First-principles data

1. orthorhombic NiGe (Pnma): PET-OMat-S (machine-learned potential) conventional cell volume 109.1 Å³, number of atoms in the cell 8